Calculations on CsYBeSe$_{3}$ (Cmcm) with r2SCAN+rVV10 yield a theoretical density of 4.53 g/cm³, a decomposition energy (negative if stable) of 18 meV per atom and an energy of cohesion of 4.51 eV/atom. With hybrid DFT (HSE06), we obtain for CsZnSb2 (P21/c) a calculated band-gap energy of 1.08 eV. With DFT (r2SCAN), we obtain for La$_{4}$Al$_{5}$Si$_{3}$H$_{4}$ (P1) a calculated band-gap energy of 0.00 eV. With r2SCANh, we obtain for KMnO2 (P21/m) a calculated E$_{g}$ (direct) of 3.47 eV and a theoretical density of 3.81 g/cm³. With DFT-PBE, we obtain for 1T-LiTiS$_{2}$ (P$\bar{3}$m1) (-0.8% biaxial strain parallel to (11$\bar{2}$0)) an electronic density of states near the Fermi level (within about 0.2 eV) of 0.530 states/eV per atom, an average v$_{F}$ of 3.584 10⁵ m/s, a Drude plasma energy ħω_p averaged over directions of 3.708 eV, a direction-averaged resistivity scaling figure of merit (ρ$_{0λ}$) of 14.74 10⁻¹⁶ Ω m², a strain energy of 0.923 meV per atom and an average of the two in-plane principal stresses (tension taken as positive) of -1.206 GPa. With HSE (33% exact exchange) defect energies in mass action, we obtain for SnS, doped with 10^19.5 cm⁻³ Na, grown at 650 °C with anion share 1 (remark: in holes, at the solubility limit) a log10 of the doping limit in cm⁻³ of 20.13. Calculations on Mo$_{2}$AsB (P$\bar{6}$m2) with DFT-PBEsol yield a bulk modulus B of 240 GPa. With hybrid DFT (HSE06), we obtain for Sr$_{3}$Zn$_{3}$As$_{4}$ (I$\bar{4}$3d) a calculated band-gap energy of 1.08 eV.